Calculations on C7H4Cl2O in P21 with HISS (remark: doubtful) yield a m_h* (harmonic average over directions) of 2.677 m_e.
Calculations on orthorhombic Hf2P in Pnnm, #58 with r2SCAN (remark: metallic, and in good metals electrons carry most of the heat) yield a ratio of bulk to shear moduli (K/G) of 1.84, a longitudinal speed of sound of 4.77 km/s, a transverse speed of sound of 2.68 km/s, an average speed of sound of 2.98 km/s, a T_D of 336 K and a minimum lattice thermal conductivity of 0.81 W/mK.
Calculations on hexagonal Ti6PtSb2 in P-62m, #189 with r2SCAN yield a Ti 3d orbital occupancy per atom of 3.0, a barycentre of the filled part of the Ti 3d band referenced to the Fermi energy of -1.53 eV, a Pt 5d orbital occupancy per atom of 8.7, a barycentre of the filled part of the Pt 5d band referenced to the Fermi energy of -4.55 eV, a Sb 5s orbital occupancy per atom of 1.5 and a barycentre of the filled part of the Sb 5s band referenced to the Fermi energy of -10.49 eV.
Calculations on orthorhombic Mg6PdAu5 in Immm, #71 with r2SCAN yield a stiffness coefficient c44 of 58.8 GPa, a stiffness coefficient c55 of 14.9 GPa and a stiffness coefficient c66 of 59.3 GPa.
Calculations on Pt5Cd3 in I4/mmm with r2SCAN yield a density ρ of 16.47 g/cm³, an energy above the convex hull of competing phases of 15 meV atom⁻¹, an atomization energy per atom of 4.26 eV atom⁻¹ and a N(E_F) of 0.85 per eV per atom.
Calculations on holes in the valence band of orthorhombic Ba2Y3Si2O8F5 in Pba2, #32 with HSE06 with spin–orbit coupling (remark: The holes are so heavy that they may hop rather than move in bands, which the calculation assumes) yield a thermoelectric power (TEP) at 300 K with doping of 1e+18 per cubic centimetre of 733 μV/K, a thermoelectric power (TEP) at 300 K with doping of 1e+19 per cubic centimetre of 535 μV/K, a thermoelectric power (TEP) at 300 K with doping of 1e+20 per cubic centimetre of 335 μV/K and a thermoelectric power (TEP) at 300 K with doping of 1e+21 per cubic centimetre of 130 μV/K.
Calculations on monoclinic Y3Pt2Zn4 in C2/m, #12 with r2SCAN yield a nearest-neighbour Zn–Zn distance of 2.49 Å, a nearest-neighbour bond length d(Pt–Zn) of 2.57 Å and a nearest-neighbour bond length d(Y–Pt) of 2.97 Å.
With r2SCAN, we obtain for NiCu in R-3m a magnitude of e²qQ/h at the Cu site of 0.947 MHz and a highest pure quadrupole resonance frequency of copper of 0.473 MHz.
With r2SCAN, we obtain for rhombohedral Sr7ZrSi6O21 in R-3, #148 a K_0 of 89 GPa.
With r²SCAN+rVV10, we obtain for orthorhombic Ni2InSb3 in C2221, #20 a formation energy per atom of -0.03 eV atom⁻¹.
Calculations on Cl on S's site next to interstitial H in zinc-blende ZnS in F-43m with r2SCAN yield a binding energy of the complex (Cl_S⁺ + H_i⁻ ⇌ (Cl_S-H_i)⁰, positive if bound) of 0.96 eV.
With r²SCAN+rVV10, we obtain for rhombohedral Na4La3CeS8 in R-3m, #166 a magnetic moment at the Ce site of 0.99 μB.